DFT results

Task: estimate the hybrid DFT (HSE06) result for P replacing Si (PSi) in O-Al-Si glass (25 at.% Al and 12.5 at.% Si, balance O) (mean across sites) (remark: this method failed its lab check; a learned potential made the glass; HSE06 spreads holes too much in silica).
Answer: effective correlation energy U (charge 0) -1.73 eV